HfNb4Si2Sb [C2/m] / r2SCAN meta-GGA / magnetic moment per formula unit 0.00 μB
Mn2Cu2N [P4/mmm] / DFT-LDA (remark: another spin order may be lower) / net moment 6.67 μB/formula unit
dolomite-type MgSn(BO3)2 / r2SCANh / magnetic moment 0.00 μB per formula unit
Bi3In5S12 [P-1, #2] / HSE06 hybrid DFT / net magnetic moment per formula unit 0.00 μB
Bi2CoFeO6 [P4mm, #99] / r2SCAN+U / magnetic moment 0.00 μB/formula unit
Fe3NiP4 [Pmc21, #26] / r2SCAN meta-GGA / total magnetic moment 0.00 μB per formula unit
HfFeS2 [P-31m, #162] / AM05 (remark: not the ground state) / magnetic moment per formula unit 2.41 μB
Co4(TeO6)(TeO3)2 [P-1, #2] / r2SCAN+U+rVV10 / total spin moment 0.00 μB per formula unit
Sr2Nd4Y2Bi4O6Te [I4/mmm] / r2SCAN meta-GGA (remark: 4f moments left out) / magnetic moment per formula unit 0.00 μB
YZrIrO6 [Cc] / r2SCAN meta-GGA / magnetic moment per formula unit 0.00 μB
Hf6N [P-31m] / r2SCAN meta-GGA / net magnetic moment 0.00 μB per formula unit
Na4PuMo4O16 [I41/a, #88] / r2SCAN meta-GGA / magnetic moment per formula unit 0.00 μB
GaAlO3 [P2/c, #13] / HSE06 hybrid DFT / total magnetic moment 0.00 μB per formula unit
Fe2TiGa [Fm-3m, #225] / r2SCAN meta-GGA / total magnetic moment 3.69 μB/formula unit
Sr8Cu3In4N5 [Immm, #71] / r2SCAN meta-GGA / magnetic moment per formula unit 0.00 μB
2H-tungsten(IV) sulfide / r2SCAN+D4 / total spin moment 0.00 μB/formula unit
LiFeZr2F11 [C2/m, #12] / r2SCAN meta-GGA (remark: another spin order may be lower) / total spin moment per formula unit 4.00 μB
Cs4P3 [Cmcm, #63] / r2SCAN+rVV10 / total spin moment per formula unit 0.00 μB
YMo4N5 [C2/m, #12] / r2SCAN meta-GGA (remark: the magnetic order is undecided) / total spin moment 0.00 μB per formula unit
Nd3Cu3Bi4 [I-43d] / GGA-PBE (remark: 4f moments left out) / total spin moment per formula unit 0.00 μB
Zn4Sb3Te [I-42m, #121] / r2SCAN+rVV10 / net magnetic moment 0.00 μB/formula unit
BaSr3NiO5 [R3m, #160] / r2SCAN+U / total spin moment per formula unit 2.0 μB
MoCr2Pd9 [P4/mmm, #123] / r2SCAN meta-GGA / magnetic moment 0.00 μB/formula unit
Sn3Si [Im-3m, #229] / r2SCAN meta-GGA / total magnetic moment per formula unit 0.00 μB